First-principles data

Q: What does Boltzmann equation in r²SCAN+U give for LuTiO3 perovskite (remark: without scattering by spins)?
A: The ratio of the best direction's lattice thermal conductivity to the worst's at 300 K by the Boltzmann equation in r2SCAN+U is 1.24, the lattice thermal conductivity in its worst direction at 300 K by the Boltzmann equation in r2SCAN+U is 4.09 W/(m K) and the mean lattice thermal conductivity in r2SCAN+U at 300 K is 4.50 W/(m K).

Q: What does Boltzmann equation in r²SCAN+U give for cubic Ni4TiGeO8 (F-43m) (remark: without scattering by spins)?
A: The ratio of the best direction's lattice thermal conductivity to the worst's at 300 K by the Boltzmann equation in r2SCAN+U is 1.00, the lattice thermal conductivity in its worst direction at 300 K by the Boltzmann equation in r2SCAN+U is 26.38 W/(m K) and the mean lattice thermal conductivity in r2SCAN+U at 300 K is 26.4 W/(m K).